At the r²SCAN level, the (111) face of Si2B11P [Cm] (remark: may be polar) shows a surface energy of 2.67 J/m². At the r2SCAN+U level, calcium lanthanum iron oxide (CaLaFe2O6) [P21/m] shows a magnetisation of 0.40 T and a spin polarisation at Fermi level of 95 %. According to optPBE-vdW, the Ti-Ru-Ni-Al compound TiRuNiAl [F-43m] has a lowest optical phonon at the zone centre (negative if imaginary) of 186.6 cm⁻¹. At the r²SCAN level, actinium chromium aluminum oxide (Ac2CrAlO6) [P4/mmm] (remark: not the ground state) shows a mean electron effective mass of 0.74 electron masses. According to r²SCAN, the Mg-Zr-Zn compound MgZr6Zn2 [C2/m] has a mean Bader charge (Mg) of 1.47 e, a mean Bader charge (Zr) of 0.25 e and a mean Bader charge (Zn) of -1.50 e. At the HSE06 level, titanium tantalum chromium carbide (Ti4TaCrC4) [P3m1] shows a net magnetic moment of 0.27 μB per atom. According to PBEsol, the Ti-Pd compound TiPd [P4/nmm] has a density of 8.375 g/cm³, a mean distance to the nearest neighbour of 2.595 Å, a lattice constant a of 3.206 Å, a lattice constant c of 5.953 Å and a mean distance from the Pd site to its 12 nearest neighbours of 2.838 Å. According to r2SCAN+rVV10, copper manganese chromium oxide (CuMnCrO4) [Imma] has a shear modulus of 66 GPa and a Young's modulus of 177 GPa. At the r²SCAN level, potassium protactinium vanadium oxide (KPaVO5) [C2/c] shows a volume of 16.5 Å³ per atom. According to r²SCAN, Ag2Sr2AsPO8 [Amm2] (uniaxial strain ε = -1% along [010]) has a lowest optical phonon at the zone centre (negative if imaginary) of 33.29 cm⁻¹, a mean electronic relative permittivity of 3.303 and a long-wavelength refractive index (mean over directions) of 1.817. At the r2SCAN with HSE06 band edges level, Au replacing Ta in B-ditantalum pentoxide (growth conditions most conducive to defect formation) shows a formation energy with Fermi level at valence band top (charge -4) of 15.39 eV. According to r²SCAN, calcium gold fluoride (CaAuF6) [P-1] has a mean electron effective mass of 10.00 electron masses. At the r2SCAN+rVV10 level, C20H28MgNa2O26 [C2/m] shows an elastic constant (C46) of 4.8 GPa. According to HSE06, ytterbium nickel arsenide (YbNi2As2) [Fmmm] has a calculated band gap of 0.00 eV. At the r²SCAN level, the Ce-Co-Ga compound Ce2Co3Ga5 [Ibam] shows a calculated band gap of 0.00 eV. According to r2SCAN with HSE06 band edges, Mg on Al's site in hexagonal BaAl2O4 [P63] (site 2b at 1/3 2/3 0.8, in the growth that favours it most) has a formation energy with Fermi level at valence band top (charge +1) of 1.67 eV, a formation energy with Fermi level at valence band top (charge 0) of 1.80 eV and a formation energy with Fermi level at valence band top (charge -1) of 3.39 eV.